With r²SCAN, we obtain for SrNb5O8 (space group P4/m) a percent change of axes for 1 percent of volume (a) of 0.38 and a percent change of axes for 1 percent of volume (c) of 0.25.
Calculations on Cr2YSi2 (space group I4/mmm, #139) with r²SCAN yield a percent change of axes for 1 percent of volume (a) of 0.37 and a percent change of axes for 1 percent of volume (c) of 0.27.
Calculations on LiO8 (space group R-3m, #166) with r2SCAN+rVV10 yield a percent change of axes for 1 percent of volume (a) of 0.38 and a percent change of axes for 1 percent of volume (c) of 0.24.
With r²SCAN, we obtain for orthorhombic yttrium indium oxide a percent change of axes for 1 percent of volume (a) of 0.13, a percent change of axes for 1 percent of volume (b) of 0.61 and a percent change of axes for 1 percent of volume (c) of 0.27.
With r²SCAN, we obtain for TaRu3 (space group I4/mmm) a percent change of axes for 1 percent of volume (a) of 0.31 and a percent change of axes for 1 percent of volume (c) of 0.38.
With r²SCAN, we obtain for Sn2CaSrO6 (space group Pmn2_1, #31) a percent change of axes for 1 percent of volume (a) of 0.35, a percent change of axes for 1 percent of volume (b) of 0.32 and a percent change of axes for 1 percent of volume (c) of 0.33.
With r²SCAN, we obtain for Zr4N3 (space group C2/m, #12) a percent change of axes for 1 percent of volume (a) of 0.35, a percent change of axes for 1 percent of volume (b) of 0.34 and a percent change of axes for 1 percent of volume (c) of 0.33.
With r²SCAN, we obtain for LaAlGe (space group I41md) a percent change of axes for 1 percent of volume (a) of 0.40 and a percent change of axes for 1 percent of volume (c) of 0.20.